Simulation summary

Task: estimate the GGA-PBEsol result for BaMn₂F₆ in P3̄1m (with the lattice vectors of PbMn₂F₆).
Answer: net magnetic moment μ 1.11 μB per atom

Task: estimate the r²SCAN+rVV10 result for Ba7O6 in R-3.
Answer: net magnetic moment μ 0.08 μB per atom

Q: What does r²SCAN give for Zr₂TiCo₃ in Imma?
A: The net magnetic moment μ is 0.48 μB per atom.

Q: What does r²SCAN give for half-Heusler HfCoBi in F4̄3m?
A: The net magnetic moment μ is 0.00 μB per atom.

Task: estimate the r²SCAN result for HfZnAlGe in Pmmm.
Answer: net magnetic moment μ 0.00 μB per atom

Q: What does r²SCAN give for Pb₃Sc₂Cr₂As₂O₅ in I4/mmm?
A: The net magnetic moment μ is 0.00 μB per atom.

Q: What does r²SCAN give for V4NiB4 in Immm (remark: the magnetic order is undecided)?
A: The net magnetic moment μ is 0.00 μB per atom.

Task: estimate the r²SCAN result for YNi₄Ag in F4̄3m.
Answer: net magnetic moment μ 0.23 μB per atom

Task: estimate the r²SCAN+U result for Ca₂BiMnO₆ in P2₁/m.
Answer: net magnetic moment μ 0.00 μB per atom

Q: What does r²SCAN+rVV10 give for sudovikovite (PtSe₂)?
A: The net magnetic moment μ is 0.00 μB per atom.

Task: estimate the r²SCAN+U result for SrNi(SO₄)₂ in R3̄.
Answer: net magnetic moment μ 0.17 μB per atom

Task: estimate the r²SCAN result for Np in Pnma.
Answer: net magnetic moment μ 0.00 μB per atom